Compound; Space group; Method; Result
Au3FrS2; P-3m1, No. 164; PET-MAD-S 1.6 (machine-learned potential); volume of the unit cell (Z = 1) 185.3 Å³
magnesium metagermanate; R3, No. 146; PBEsol; "cell volume V (hexagonal axes) 576.3 Å³; number of formula units Z 12"